Simulation summary

Mn-Hf-Al compound Mn2HfAl (No. 225) | r2SCAN | Fermi-level DOS including spin-orbit effects 0.82 per eV per atom | atomisation energy per atom including spin-orbit effects 4.22 eV per atom